DFT results

D0a NbNi$_{3}$, (010) biaxial strain, ε = -0.8% by DFT (PBEsol) → lowest zone-center optical phonon frequency (negative if imaginary) 149.7 cm-1
Hf$_{2}$S$_{3}$Se in Pm, monoclinic by PET-MAD-S 1.6+D3(BJ) (machine-learned potential) → lowest zone-center optical phonon frequency (negative if imaginary) 61.07 cm-1
Cd4SSe3 in Pm, +1.6% biaxial strain in the (001) plane by r2SCAN meta-GGA → lowest zone-center optical phonon frequency (negative if imaginary) 36.71 cm-1
IrPdCuGa in F-43m, cubic, 2.5 GPa by optPBE-vdW → lowest zone-center optical phonon frequency (negative if imaginary) 140.0 cm-1
hcp Co in P63/mmc, +2% uniaxial strain along [1-100], other dimensions held by EAM (force field) → lowest zone-center optical phonon frequency (negative if imaginary) 158.3 cm-1
Y$_{4}$MoAl$_{3}$ in I4/mmm, tetragonal by PET-OMat-S (machine-learned potential) → lowest zone-center optical phonon frequency (negative if imaginary) 62.60 cm-1
Zn6S4SeTe in P3m1 by DFT (PBEsol) → lowest zone-center optical phonon frequency (negative if imaginary) 31.56 cm-1, average lattice thermal conductivity at 300 K 9.664 W m⁻¹ K⁻¹, lattice thermal conductivity perpendicular to the c axis at 300 K 11.50 W m⁻¹ K⁻¹, directionally averaged lattice thermal conductivity at 300 K without isotope scattering 10.06 W m⁻¹ K⁻¹
LaGeN2F in Cmcm, -2.4% uniaxial strain along [100] by DFT (PBEsol) → lowest zone-center optical phonon frequency (negative if imaginary) -36.59 cm-1
half-Heusler MgAuSn in F-43m, cubic by DFT-LDA → lowest zone-center optical phonon frequency (negative if imaginary) 137.1 cm-1
NaGaSeTe in I2$_{1}$2$_{1}$2$_{1}$, orthorhombic by r2SCAN meta-GGA → lowest zone-center optical phonon frequency (negative if imaginary) 45.13 cm-1, average ε$_{∞}$ 5.588, n$_{avg}$ (long-wavelength limit, mean over directions) 2.364
SiGe in Amm2, +1.5% shear strain between [100] and [001] by r2SCAN meta-GGA → lowest zone-center optical phonon frequency (negative if imaginary) 75.86 cm-1
LaTaPO in P4/nmm, tetragonal by MACE-MPA-0 (machine-learned potential) → lowest zone-center optical phonon frequency (negative if imaginary) 30.56 cm-1
Hg1 K2 Sn1 Te4 in No. 121, constrained to the Rb₂HgSnTe₄ lattice by PET-OMAD-S (machine-learned potential) → lowest zone-center optical phonon frequency (negative if imaginary) 25.61 cm-1
Sn2GeS2Se4 in P3m1 by rVV10 → lowest zone-center optical phonon frequency (negative if imaginary) 19.98 cm-1
In$_{2}$GaAs$_{2}$Sb in Cm, monoclinic by PET-OMAD-S (machine-learned potential) → lowest zone-center optical phonon frequency (negative if imaginary) 46.16 cm-1, average lattice thermal conductivity at 300 K 8.850 W m⁻¹ K⁻¹, directionally averaged lattice thermal conductivity at 300 K without isotope scattering 8.884 W m⁻¹ K⁻¹
WO3 in Pm-3m, +2.4% biaxial strain in the (111) plane by r2SCAN meta-GGA → lowest zone-center optical phonon frequency (negative if imaginary) -349.6 cm-1
ZrTiRu in I4mm, tetragonal by PET-OMat-S (machine-learned potential) → lowest zone-center optical phonon frequency (negative if imaginary) 162.0 cm-1
Cs₂RbInF₄ in P2/m, monoclinic by HSE06 hybrid DFT → lowest zone-center optical phonon frequency (negative if imaginary) -85.58 cm-1
YScGa$_{2}$N$_{4}$ in P4mm, tetragonal, in the YScIn$_{2}$N$_{4}$ lattice by r2SCAN meta-GGA → lowest zone-center optical phonon frequency (negative if imaginary) -271.8 cm-1
BaSrCu$_{2}$ in P4/mmm, tetragonal by PET-MAD-S 1.6 (machine-learned potential) → lowest zone-center optical phonon frequency (negative if imaginary) 61.95 cm-1
BaRhO6I in P312 by DFT (PBEsol) → lowest zone-center optical phonon frequency (negative if imaginary) 92.71 cm-1, average ε$_{∞}$ 5.650, n$_{avg}$ (long-wavelength limit, mean over directions) 2.377, extraordinary minus ordinary refractive index -0.711
Ga$_{3}$AlSb$_{4}$ in Amm2, orthorhombic, +1.2% axial strain in the [001] direction by HSE06 hybrid DFT → lowest zone-center optical phonon frequency (negative if imaginary) 46.42 cm-1
Hf2Zr2S3Se5 in P3m1, +3% biaxial strain in the (0001) plane by rVV10 → lowest zone-center optical phonon frequency (negative if imaginary) 15.28 cm-1
Ta$_{2}$CoNi$_{3}$ in R-3m, rhombohedral by DFT (PBEsol) → lowest zone-center optical phonon frequency (negative if imaginary) 28.01 cm-1